{"compound": "Pd5TlSe", "space_group": "P4/mmm", "method": "DFT (r2SCAN)", "heat of formation [eV atom⁻¹]": -0.26}
{"compound": "α-silver gallate(01-15)", "space_group": "#166", "system": "a half layer of Ag termination above O", "method": "DFT (r2SCAN)", "surface energy per unit area [J m⁻²]": 1.16}
{"compound": "SiSe2 (silicon(IV) selenide)", "space_group": "#122", "method": "r2SCAN+rVV10 shifted to the HSE06 gap", "real part of the refractive index at 589 nm with the electric field perpendicular to c": 2.67, "refractive index along the c axis at 589 nm": 2.59}
{"compound": "thoreaulite (SnTa2O6)", "system": "F_O defect, site 8f at 0.07 0.08 0.59", "method": "r2SCAN with HSE06 band edges", "remark": "further charges may be stable", "E(+/0) - E_VBM [eV]": 2.60, "donor ionization energy (+/0) [eV]": 0.43}
{"compound": "YPt2Ge2(100)", "space_group": "#129", "system": "YPt2Ge2 termination above YPt2Ge2", "method": "DFT (r2SCAN)", "scalar surface stress ½ Tr f (positive if tensile) [N/m]": 2.4}
{"compound": "tetragonal tungstic oxide", "space_group": "#130", "method": "DFT (r2SCAN)", "energy above the convex hull [meV/atom]": 5, "cohesion energy [eV atom⁻¹]": 6.43, "ρ [g/cm^3]": 7.11, "E_form (SOC) [eV atom⁻¹]": -2.293, "lab value": "WO3 (P21/c): cohesive energy = 2439.8 kJ/mol (enthalpy of atomisation at 298.15 K), density = 7.16 g/cm³ (crystalline, approximate), formation enthalpy = -843.4 kJ/mol"}
{"compound": "BiBr3", "space_group": "C2/m", "system": "+0.5% biaxial strain in the (001) plane", "method": "HISS", "computed band-gap energy [eV]": 3.74}
{"compound": "KCrP2Se2S5", "space_group": "#5", "method": "r2SCAN+rVV10", "energy above the convex hull [meV/atom]": 2, "cohesion energy [eV atom⁻¹]": 3.62, "ρ [g/cm^3]": 2.98}